{"formula": "Cd2OS", "sg": "Cmc21", "xc": "r²SCAN+SOC", "remark": "The undoped crystal's own electrons and holes change the coefficient by 10 μV/K or more up to 10¹⁸ per cm³ at 600 K and up to 10¹⁹ at 900 K, and the second set's often at heavier doping and lower temperature too. Those values, of which some even have their sign reversed, hang on the gap, and on giving electrons and holes the same relaxation time. r2SCAN usually makes a gap too narrow. HSE06 gives these bands a gap of 1.06 eV", "300 K thermoelectric power (TEP) without doping [uV/K]": -513, "600 K thermoelectric power (TEP) without doping [uV/K]": -228, "900 K thermoelectric power (TEP) without doping [uV/K]": -141}
{"formula": "(ClO2)RhF5", "sg": "No. 14", "xc": "r²SCAN+rVV10", "average Bader charge of Rh [e]": 2.04, "average Bader charge of Cl [e]": 2.42, "average Bader charge of O [e]": -0.86, "average Bader charge of F [e]": -0.55}
{"formula": "Ru7Ga3", "sg": "No. 12", "xc": "r²SCAN+rVV10", "mean atomic volume [A^3/atom]": 13.6}
{"formula": "Ti5Mn2Ga", "sg": "I4/mmm", "xc": "r2SCAN meta-GGA", "formation energy per atom [eV/atom]": -0.21}
{"formula": "Co3Cu3Sn2", "sg": "No. 47", "case": "under uniaxial strain of +2% in the [010] direction, other dimensions fixed", "xc": "DFT (PBEsol)", "net magnetization [μB per atom]": 0.21}
{"formula": "Li2HgHfF8", "sg": "No. 82", "xc": "r²SCAN shifted to the HSE06 gap", "refractive index extrapolated to infinite wavelength": 1.57, "electronic contribution to the dielectric constant": 2.46, "real refractive index (589 nm)": 1.58, "long-wavelength birefringence": 0.015, "optical anisotropy Δn (589 nm)": 0.016, "Abbe value": 69}
{"formula": "Cs2Zn2O3", "sg": "C2/m", "xc": "r2SCAN meta-GGA", "electron effective mass [m₀]": 0.34}
{"formula": "AgFeCl3I", "sg": "No. 1", "xc": "r2SCAN meta-GGA", "mean atomic volume [A^3/atom]": 31.4}
{"formula": "NiSn", "sg": "No. 221", "xc": "HISS", "remark": "without LO-TO splitting", "top zone-centre optical mode [cm-1]": 130}
{"formula": "KCO2H(010)", "sg": "No. 63", "case": "10.2 Å slab", "xc": "r2SCAN meta-GGA", "calculated Eg [eV]": 4.34}
{"formula": "Li6PaO6", "sg": "No. 166", "xc": "HSE06 hybrid DFT", "maximum absolute local magnetic moment on O (atomic-sphere integration) [μB]": 0.15}
{"formula": "Mg16Sb8N23F(201)", "sg": "No. 1", "xc": "r2SCAN meta-GGA", "surface formation energy [J/m²]": 1.35}
{"formula": "PtSiO4", "sg": "No. 109", "xc": "HSE06 hybrid DFT", "calculated Eg [eV]": 3.13}
{"formula": "V4Al23", "sg": "No. 194", "case": "for T = 300 K", "xc": "r2SCAN meta-GGA", "force from third-order IFCs as % of that from second-order IFCs at classical thermal displacements": 15, "four-phonon share of heat-carrying phonon scattering in per cent": 5, "percentage of lattice thermal conductivity from wave-like tunnelling": 16}
{"formula": "YCrSeO6", "sg": "No. 163", "xc": "r²SCAN+U", "average on-site force constant of Y [N/m]": 180, "average on-site force constant of Cr [N/m]": 426, "average on-site force constant of Se [N/m]": 649, "average on-site force constant of O [N/m]": 245}
{"formula": "C30H22N4O8", "sg": "No. 2", "xc": "r²SCAN+rVV10", "calculated minimum direct band gap [eV]": 2.50}
{"formula": "C2H6N4S2 (dithiobiurea)", "sg": "No. 15", "xc": "r²SCAN+SOC", "spin-orbit-induced spin splitting in the valence band [meV]": 0.00, "linear-in-k valence-band spin-splitting parameter [eV Å]": 0.00, "spin-splitting energy ΔE (CB) [meV]": 0.00, "CB spin-splitting coefficient α [eV Å]": 0.00}
{"formula": "Sn20Te9S30Cl20", "sg": "No. 1", "case": "without spin polarization", "xc": "r²SCAN+rVV10", "calculated Eg [eV]": 0.08}
{"formula": "HfCu2Zn", "sg": "Fm-3m", "xc": "r2SCAN meta-GGA", "remark": "metallic, and in good metals electrons carry most of the heat", "Pugh's ductility index (B/G)": 2.84, "longitudinal wave speed cL [km/s]": 4.45, "transverse sound velocity [km/s]": 2.18, "average sound velocity [km/s]": 2.45, "Debye characteristic temperature [K]": 300, "minimum phonon thermal conductivity [W/(m·K)]": 0.83}
{"formula": "Ga4Sb3As", "sg": "P-43m", "case": "interstitial As", "xc": "r²SCAN+rVV10 with HSE06 band edges", "(1+/0) thermodynamic transition level above the valence band edge [eV]": 0.20, "(1+/0) thermodynamic transition level below the conduction band edge [eV]": 0.27, "(0/1−) thermodynamic transition level above the valence band edge [eV]": 0.21, "(0/1−) thermodynamic transition level below the conduction band edge [eV]": 0.26}
{"formula": "La4GePTe2", "sg": "No. 10", "xc": "r²SCAN+rVV10", "La–P nearest-neighbor distance [Å]": 3.03, "La–Ge nearest-neighbor distance [Å]": 3.04, "La–Te nearest-neighbor distance [Å]": 3.28}
{"formula": "Hf2TiO5", "sg": "P-1", "xc": "r²SCAN+U", "maximum local magnetic moment [μB]": 1.29, "μ_0M_s [T]": 0.00, "magnetic energy difference ΔE = E_other − EFM (lowest-energy other order) [meV per magnetic atom]": -78}
{"formula": "CaY2Ga6", "sg": "P6/mmm", "xc": "r2SCAN meta-GGA", "remark": "metallic, and in good metals electrons carry most of the heat", "Pugh's ductility index (B/G)": 1.30, "longitudinal wave speed cL [km/s]": 5.14, "transverse sound velocity [km/s]": 3.17, "average sound velocity [km/s]": 3.50, "Debye characteristic temperature [K]": 375, "minimum phonon thermal conductivity [W/(m·K)]": 0.83}
{"formula": "K3Y(AsO4)2", "sg": "P-3m1", "xc": "r2SCAN meta-GGA", "ΔE(VB1–VB2) [eV]": 0.00}